{"compound": "ScAlAs2", "space_group": "P-4m2, No. 115", "method": "r2SCAN", "hole effective mass m_h* harmonically averaged over directions [m0]": 0.914}
{"compound": "InAu7O4", "space_group": "C2/m", "method": "r2SCAN", "remark": "doubtful", "hole effective mass m_h* harmonically averaged over directions [m0]": 1.056}
{"compound": "cubic cadmium selenide", "space_group": "F-43m, No. 216", "system": "+1% biaxial strain in the (001) plane, other dimensions held", "measured": "unstrained CdSe (P63mc): hole mass 0.6 m_e (density-of-states)", "method": "PBEsol", "hole effective mass m_h* harmonically averaged over directions [m0]": 0.125, "E_strained − E_unstrained [meV/atom]": 1.588, "average in-plane stress (σ_xx + σ_yy)/2 (tensile > 0) [GPa]": 1.040}
{"compound": "monoclinic InGaO3", "space_group": "C2/m", "method": "PBEsol", "remark": "doubtful", "hole effective mass m_h* harmonically averaged over directions [m0]": 1.874}
{"compound": "AlBN2", "space_group": "R3m, No. 160", "system": "-1.5% biaxial strain in the (0001) plane", "method": "LDA", "hole effective mass m_h* harmonically averaged over directions [m0]": 0.939, "E_strained − E_unstrained [meV/atom]": 7.471, "average in-plane stress (σ_xx + σ_yy)/2 (tensile > 0) [GPa]": -9.975}
{"compound": "GaBPSb", "space_group": "P3m1", "method": "LDA", "hole effective mass m_h* harmonically averaged over directions [m0]": 0.240}
{"compound": "defect chalcopyrite zinc gallium telluride", "space_group": "I-4, No. 82", "method": "PBE+D4", "hole effective mass m_h* harmonically averaged over directions [m0]": 0.207}
{"compound": "2H-silver gallium oxide", "method": "PBE+D3", "remark": "doubtful", "hole effective mass m_h* harmonically averaged over directions [m0]": 1.479}
{"compound": "InAlN2", "space_group": "R3m", "system": "+3% biaxial strain in the (0001) plane, other dimensions held", "method": "PBEsol", "hole effective mass m_h* harmonically averaged over directions [m0]": 0.285, "E_strained − E_unstrained [meV/atom]": 25.57, "average in-plane stress (σ_xx + σ_yy)/2 (tensile > 0) [GPa]": 10.02}
{"compound": "chalcopyrite zinc germanium phosphide", "space_group": "I-42d, No. 122", "measured": "hole mass 0.5 m_e (chalcopyrite)", "method": "PBEsol", "hole effective mass m_h* harmonically averaged over directions [m0]": 0.185, "VRH shear modulus G [GPa]": 51.23, "Hill-averaged Young's modulus [GPa]": 127.5, "elastic stiffness c11 [GPa]": 130.2, "elastic stiffness c12 [GPa]": 58.90}
{"compound": "InAl2SbAs2", "space_group": "I-4m2, No. 119", "method": "LDA", "hole effective mass m_h* harmonically averaged over directions [m0]": 0.126}
{"compound": "ZrPtS2Se2", "space_group": "Pm, No. 6", "method": "r2SCAN+rVV10", "hole effective mass m_h* harmonically averaged over directions [m0]": 0.755}
{"compound": "boron nitride", "space_group": "P-6m2, No. 187", "system": "-4.5% biaxial strain in the (0001) plane, other dimensions held", "method": "non-SCC DFTB+LJ (tight binding)", "remark": "doubtful", "hole effective mass m_h* harmonically averaged over directions [m0]": 0.807}
{"compound": "Bi3SbS4Br4", "space_group": "Pm, No. 6", "method": "PBE+D4", "hole effective mass m_h* harmonically averaged over directions [m0]": 0.941}
{"compound": "ScAl2N3", "space_group": "P3m1, No. 156", "system": "+3% uniaxial strain along [0001]", "method": "PBE", "remark": "doubtful", "hole effective mass m_h* harmonically averaged over directions [m0]": 1.012}
{"compound": "Al2GaN3", "space_group": "P-3m1, No. 164", "method": "r2SCAN", "remark": "doubtful", "hole effective mass m_h* harmonically averaged over directions [m0]": 1.029}
{"compound": "rock-salt lithium iodide", "system": "+1.5% biaxial strain in the (001) plane, other dimensions held", "method": "mBJ", "hole effective mass m_h* harmonically averaged over directions [m0]": 0.811}
{"compound": "pyrite-type MgSe2", "method": "PBEsol", "hole effective mass m_h* harmonically averaged over directions [m0]": 0.707}
{"compound": "CdZnW2O8", "space_group": "P2, No. 3", "system": "-1.2% uniaxial strain along [100]", "method": "PBEsol", "remark": "doubtful", "hole effective mass m_h* harmonically averaged over directions [m0]": 1.055}
{"compound": "boron arsenide", "space_group": "P-6m2, No. 187", "method": "r2SCAN+rVV10", "remark": "doubtful", "hole effective mass m_h* harmonically averaged over directions [m0]": 0.310}
{"compound": "PZT 50/50", "space_group": "R3m, No. 160", "system": "+1% biaxial strain in the (0001) plane", "method": "r2SCAN", "hole effective mass m_h* harmonically averaged over directions [m0]": 0.680, "E_strained − E_unstrained [meV/atom]": 2.498, "average in-plane stress (σ_xx + σ_yy)/2 (tensile > 0) [GPa]": 2.934}
{"compound": "MgCdTe2", "space_group": "P3m1, No. 156", "system": "+0.75% biaxial strain in the (0001) plane", "method": "PBEsol", "hole effective mass m_h* harmonically averaged over directions [m0]": 0.366, "E_strained − E_unstrained [meV/atom]": 0.696, "average in-plane stress (σ_xx + σ_yy)/2 (tensile > 0) [GPa]": 0.493}
{"compound": "Mg3STe2", "space_group": "I-4m2, No. 119", "method": "LDA", "hole effective mass m_h* harmonically averaged over directions [m0]": 0.448}
{"compound": "Ga4Se3S", "space_group": "P3m1", "system": "+2.4% shear strain between [11-20] and [0001]", "method": "r2SCAN+D3(BJ)", "hole effective mass m_h* harmonically averaged over directions [m0]": 0.366, "E_strained − E_unstrained [meV/atom]": 0.389, "σ_shear [GPa]": 0.225}